Th3P4-type Th3Sb4 / r2SCAN+SOC (remark: The undoped crystal's own electrons and holes change the coefficient by 10 μV/K or more up to 10¹⁹ per cm³ at 300 K, up to 10²⁰ at 600 K and up to 10²⁰ at 900 K, and the second set's often at heavier doping and lower temperature too. Those values hang on the gap, and on giving electrons and holes the same relaxation time. r2SCAN usually makes a gap too narrow. HSE06 gives these bands a gap of 0.07 eV) / number density of carriers of each sign without doping at 300 K: 2.7e+18 cm^-3 / number density of carriers of each sign without doping at 600 K: 2.3e+19 cm^-3 / number density of carriers of each sign without doping at 900 K: 6.9e+19 cm^-3
SnGe7Te8 (#160) / r2SCAN+rVV10 / Sn 5s electron count per atom (filled states): 1.8 / occupied Sn 5s band center relative to the valence band maximum: -6.48 eV / Sn 5p electron count per atom (filled states): 2.1 / Ge 4s electron count per atom (filled states): 1.9 / occupied Ge 4s band center relative to the valence band maximum: -7.72 eV / Ge 4p electron count per atom (filled states): 2.2
CrGa2S4 (#164) / rVV10 / total magnetic moment per atom: 0.48 μB per atom
Cd3BeTe4 (I-42m), (110) surface, ending in Te over 2 Cd, from the bulk band edges / HSE06 / surface ionisation energy: 5.67 eV
Ra2MgMoO6 (#225), for T = 300 K / r²SCAN / cubic anharmonic force as a percentage of the harmonic force at classical thermal displacements: 15 / 100 × τ_4ph⁻¹/τ_total⁻¹ for heat-carrying modes: 5 / coherences' conductivity κ_C as a percentage of total lattice thermal conductivity: 5
Ba4ZnBi8 (#25) / r2SCAN+rVV10 / ρ: 8.36 g/cm³
Ga2AsSb (#1), cadmium replacing gallium (CdGa) (site 4 of 4), 1/16 substitution / PBEsol / calculated occupied-unoccupied gap: 0.000 eV
Hf2Ir2BiSb (P-4m2) / r²SCAN / min. optical phonon freq. at Γ (imag. as negative): 93.13 cm^-1
Zn6S2TeSe3 (#1), [001] axis strained uniaxially by +0.75% / MACE-MPA-0 (machine-learned potential) / V/N: 23.5 Å³ per atom
orthorhombic NiGe (Pnma), +0.8% biaxial strain in the (010) plane / PBEsol / min. optical phonon freq. at Γ (imag. as negative): 106.7 cm^-1
Sb(0001) on Mg2SiO4(100) (olivine structure) / r2SCAN+rVV10 / interfacial spacing d: 2.55 Å
Y2Pt4CuSi3 (P-4m2) / r²SCAN / intraband plasma frequency: 4.40 eV / root mean square (RMS) electron velocity on the Fermi surface: 5.49 ×10⁵ m/s / ρλ: 14.7 ×10⁻¹⁶ Ω m² / minimum unscreened plasma frequency: 2.98 eV / largest intraband plasma frequency: 4.96 eV / resistivity–mean free path product along the best axis: 11.4 ×10⁻¹⁶ Ω m²
AgPS (#62), nitrogen replacing sulfur (NS) / HSE06 / trap level E_t − E_v (0/−): 0.05 eV / trap depth E_c − E_t (0/−): 0.84 eV
Al19CrO30 (#1) / r2SCAN+U / Cr local moment: 2.40 μ_B
FrIn5S8 (#12) / r2SCAN shifted to the HSE06 gap / n_∞: 2.52 / high-frequency dielectric constant ε_∞: 6.38 / optical constant n at 589 nm: 2.74 / birefringence Δn at long wavelengths: 0.017 / birefringence at 589 nm: 0.042 / E_onset (direct absorption, α = 1/μm): 2.61 eV
ScAlTa2O8 (#3), in the LuAlTa2O8 lattice / HSE06+BSE / binding energy E_b of the lowest-energy direct exciton: 0.670 eV / E_X (lowest bright state): 4.723 eV / 589 nm reflectivity: 14.70 % / optical constant n at 589 nm: 2.243
CsAlH4 (Pnma), electrons / r2SCAN+SOC / Seebeck coefficient (1e+18 cm⁻³ doping, 900 K): -762 uV/K / Seebeck coefficient (1e+19 cm⁻³ doping, 900 K): -563 uV/K / Seebeck coefficient (1e+20 cm⁻³ doping, 900 K): -365 uV/K / Seebeck coefficient (1e+21 cm⁻³ doping, 900 K): -168 uV/K
CuZnW2O8 (#1), for T = 300 K / r²SCAN / median group speed of heat-carrying modes in the direction of best heat conduction: 2.3 km s⁻¹ / median τ_ph (heat carriers, highest-κ direction): 8.4 ps
SrCdAlF7 (#13) / r²SCAN / ρ: 4.78 g/cm³ / decomposition energy ΔE_d (compound minus competing phases): 11 meV per atom / E_coh per atom: 4.84 eV/atom
Ta3MgN (Cmcm) / PBEsol (remark: without LO-TO splitting) / maximum zone-center phonon frequency (no LO-TO splitting): 704 cm^-1
Ti2Co5NiAl4 (#139) / HISS / calculated E_gap: 0.00 eV
Sn2TiO4 (P42/mbc), -1.5% uniaxial strain along [110] / PBEsol / average electron effective mass: 1.28 m0
In7P6As (#44), sulfur replacing phosphorus (SP) (site 3 of 3), 1/12 substitution / BEEF-vdW (remark: doubtful) / energy of substitution: -0.13 eV
DyWB4 (#55), for T = 600 K / r²SCAN / κ_lat (a axis): 14 W/m·K / lattice contribution to the b-axis thermal conductivity: 13 W/m·K / lattice thermal conductivity along the c axis: 18 W/m·K